Simulation summary

Formula  Symmetry  Theory  Result
Hf₂Ru  No. 139  optB88-vdW  DOS within ~0.2 eV of EF 0.975 states/eV per atom; average vF 3.407 10⁵ m/s
AgFeBr₄  No. 112  r²SCAN+U+rVV10  enthalpy of formation -0.55 eV/atom